First-principles data

Crystal & Space group & Theory & Remark & Result \\
\hline
Ti$_4$Sr$_3$BaO$_{12}$ & P4/mmm, tetragonal & r²SCAN & - & net magnetic moment per formula unit 0.00 μB \\
TiCo2Al & P4/mmm & RPBE & another spin order may be lower & net magnetic moment 0.97 μB/formula unit \\